Calculated properties

[r2SCAN+rVV10] Tl2MnCrS4 (Fddd): sizes of spin moments (with spin-orbit coupling, Mn) = 3.91 μB, sizes of spin moments (with spin-orbit coupling, Cr) = 1.43 μB
[r²SCAN] SrPtZn₂Ga (Imm2, #44): calculated band gap = 0.00 eV